triclinic NH4Ge3O4(BO4) (P-1); r2SCAN; nearest neighbours (N–H) 1.02 Å; nearest neighbours (B–O) 1.46 Å; nearest neighbours (Ge–O) 1.73 Å
tetragonal V(CO3)2 (I-42d); r2SCAN+U; nearest neighbours (C–O) 1.27 Å; nearest neighbours (V–O) 1.86 Å
hexagonal YAgGa (P-6m2); r2SCAN; nearest neighbours (Ag–Ga) 2.65 Å; nearest neighbours (Y–Ga) 3.05 Å; nearest neighbours (Y–Ag) 3.13 Å
tetragonal Zn5In (P4/mmm); r2SCAN; nearest neighbours (Zn–Zn) 2.68 Å; nearest neighbours (In–In) 2.88 Å
triclinic Ta2Nb4W (P-1); r2SCAN; nearest neighbours (Ta–W) 2.78 Å; nearest neighbours (Nb–Nb) 2.79 Å; nearest neighbours (Ta–Nb) 2.81 Å
La4BiPS2 (P2/m); r2SCAN+rVV10; nearest neighbours (La–S) 2.94 Å; nearest neighbours (La–P) 3.02 Å; nearest neighbours (La–Bi) 3.16 Å
cubic VCrFeAl (F-43m); r2SCAN; nearest neighbours (Cr–Al) 2.53 Å; nearest neighbours (Fe–Al) 2.53 Å; nearest neighbours (V–Cr) 2.53 Å
tetragonal Rb2HfF6 (P4_2/mnm); r2SCAN; nearest neighbours (Hf–F) 2.01 Å; nearest neighbours (Rb–F) 2.74 Å